Simulation summary

| Formula | Symmetry | Theory | Result |
|---|---|---|---|
| Fe$_{3}$CoCs$_{3}$O$_{8}$ | #1 | r2SCAN+U | unit-cell volume (Z = 1) 287.6 Å³ |
| GeSnC | #156 | MACE-MPA-0 (machine-learned potential) | unit cell volume 110.5 Å³; number of atoms in the cell 6; volume per atom 18.42 Å³ |
| Al$_{3}$Tl$_{2}$In$_{2}$As$_{7}$ | #160 | r2SCAN | unit cell volume (hexagonal axes) 1115 Å³; number of formula units Z 3; volume per atom 26.56 Å³ |
| Ir$_{3}$Ru$_{2}$Mg | #187 | r2SCAN | unit cell volume (6 atoms) 85.32 Å³; volume per atom 14.22 Å³ |
| Ca2EuLa3Zn3In3 | Imm2 | PBEsol | unit cell volume 648.8 Å³; number of atoms in the cell 24 |
| W2S3Se | P2/m | rev-vdW-DF2 | conventional cell volume (12 atoms) 223.7 Å³ |
| ReCs$_{3}$H$_{6}$ | #225 | r2SCAN | volume of the unit cell (Z = 4) 801.1 Å³; volume per atom 20.03 Å³ |
| AlLu$_{4}$SiNO$_{8}$ | #14 | MACE-MPA-0 (machine-learned potential) | volume of the unit cell (Z = 4) 774.9 Å³ |
| PtCo$_{2}$ | #63 | PBEsol | unit-cell volume (12 atoms) 145.0 Å³; volume per atom 12.09 Å³ |
| Ni$_{4}$HfS$_{4}$ | #121 | r2SCAN | unit cell volume (Z = 2) 295.7 Å³ |
| Au$_{4}$YLa | #12 | r2SCAN | volume of the conventional unit cell 272.9 Å³; number of formula units Z 2 |
| HfYSb | #129 | r2SCAN | cell volume 150.2 Å³; number of atoms in the cell 6 |
| Ac3Cu3Sb4 | I-43d | r2SCAN | cell volume 1047 Å³; number of formula units Z 4; volume per atom 26.18 Å³ |
| MnFeAu2 | Fm-3m | r2SCAN+rVV10 | cell volume 250.7 Å³; number of atoms in the cell 16 |
| SnZrSr$_{2}$O$_{6}$ | #99 | SevenNet-l3i5+D3(BJ) (machine-learned potential) | unit-cell volume (10 atoms) 141.1 Å³; volume per atom 14.11 Å³ |
| PdSrGe$_{3}$ | #42 | SCAN+rVV10 | unit cell volume 402.2 Å³; number of atoms in the cell 20; volume per atom 20.11 Å³ |